DFT results

mBJ run on Pb₅Ti₆O₁₅(SeO₃)₂ (R3̄m) finished: computed minimum direct gap minus fundamental gap with the modified Becke–Johnson potential = 0.03 eV
mBJ run on AlO(OH) (R3m) finished: computed minimum direct gap minus fundamental gap with the modified Becke–Johnson potential = 0.14 eV